PBEsol predicts that Cs$_2$MnCl$_4$Br$_2$ (I4/mmm) has a unit-cell volume of 539.7 Å³ and a number of formula units Z of 2.
PET-OMat-S (machine-learned potential) gives TaHf2C2Si (P3m1) a cell volume (12 atoms) of 168.2 Å³.
PBEsol predicts that InCl (Fm-3m) has a cell volume (8 atoms) of 246.6 Å³ and a volume per atom of 30.83 Å³.
PBEsol predicts that In$_4$As$_2$PSb (I-4) has a unit cell volume of 463.1 Å³, a number of formula units Z of 2 and a volume per atom of 28.94 Å³.
MACE-MPA-0 (machine-learned potential) gives Li$_6$CS (P-6m2) a conventional cell volume of 96.43 Å³ and a number of atoms in the cell of 8.
HISS gives La3ZnCd (Cmcm) a conventional cell volume of 631.7 Å³ and a number of atoms in the cell of 20.
BEEF-vdW predicts that BaCaMg$_4$Sb$_4$ (Cmmm) has a cell volume (20 atoms) of 605.1 Å³.
r2SCAN predicts that Y$_3$Au$_2$Ag (P4/mmm) has a unit cell volume of 139.7 Å³ and a number of atoms in the cell of 6.
PBEsol gives PbTe$_2$ (I4/mcm) a unit-cell volume (Z = 4) of 385.1 Å³.
PBEsol gives Zn$_3$B$_2$Ge$_3$C$_2$ (P-6m2) a unit cell volume of 127.7 Å³ and a number of formula units Z of 1.
PBEsol gives CaPd$_2$Sn$_2$ (I4/mmm) a unit cell volume of 223.5 Å³ and a number of atoms in the cell of 10.
MACE-MPA-0 (machine-learned potential) predicts that RuFeCoGa (F-43m) has a unit-cell volume of 206.2 Å³, a number of atoms in the cell of 16 and a volume per atom of 12.89 Å³.
MACE-MPA-0 (machine-learned potential) predicts that TiNb (Pmmn) has a volume of the unit cell of 141.6 Å³ and a number of formula units Z of 4.
GFN1-xTB (tight binding) predicts that PbRu$_3$O$_8$ (Cmmm) has a volume of the conventional unit cell of 277.7 Å³, a number of formula units Z of 2 and a volume per atom of 11.57 Å³.
LDA predicts that MgBePN$_3$ (Cm) has a cell volume V (24 atoms) of 222.2 Å³.
BEEF-vdW gives LaZrCu$_2$Ga$_2$ (P-6m2) a volume of the conventional unit cell (Z = 1) of 119.1 Å³.
optB86b-vdW gives alpha-MoO$_3$ (Pnma) a cell volume of 204.3 Å³ and a number of atoms in the cell of 16.
r2SCAN predicts that In$_6$AlGaAs$_2$Sb$_6$ (Cm) has a volume of the unit cell of 1024 Å³, a number of formula units Z of 2 and a volume per atom of 32.01 Å³.
WC predicts that Sc$_2$PdAg (Fm-3m) has a conventional cell volume of 293.7 Å³ and a number of atoms in the cell of 16.
MS2 predicts that In$_4$C$_2$SSe (I-4) has a volume of the unit cell of 339.5 Å³ and a number of formula units Z of 2.
HSE06 gives InAl$_2$GaP$_2$Sb$_2$ (P1) a conventional cell volume of 205.0 Å³ and a number of atoms in the cell of 8.
r2SCAN gives ZnSe (P63/mmc) a cell volume V of 75.84 Å³, a number of formula units Z of 2 and a volume per atom of 18.96 Å³.
RPBE predicts that CdP$_4$ (P2$_1$/c) has a volume of the conventional unit cell of 219.0 Å³, a number of formula units Z of 2 and a volume per atom of 21.90 Å³.
LDA predicts that Zn (P6/mmm) has a cell volume V (3 atoms) of 41.29 Å³.
HSE06 predicts that Lu$_3$Au$_3$Bi$_4$ (I-43d) has a cell volume V of 1005 Å³ and a number of atoms in the cell of 40.
r2SCAN gives HfGa (Cmcm) a unit cell volume (Z = 4) of 147.7 Å³ and a volume per atom of 18.46 Å³.
TPSS gives In$_3$Al$_2$BN$_6$ (P31m) a conventional cell volume of 146.5 Å³ and a number of atoms in the cell of 12.
PBE predicts that SnGeSi2P4 (I-4) has a cell volume of 344.2 Å³, a number of formula units Z of 2 and a volume per atom of 21.51 Å³.
RPBE gives chalcopyrite ZnSnP$_2$ (I-42d) a cell volume of 382.9 Å³ and a number of atoms in the cell of 16.
PBEsol gives marcasite-type RuSb$_2$ a volume of the unit cell (Z = 2) of 126.0 Å³.
r2SCAN predicts that PbHgTi$_2$O$_6$ (R3) has a cell volume (hexagonal axes, 30 atoms) of 358.5 Å³ and a volume per atom of 11.95 Å³.
PBEsol gives La$_2$CuAu$_3$Sn$_4$ (P-4m2) a unit cell volume of 231.8 Å³ and a number of formula units Z of 1.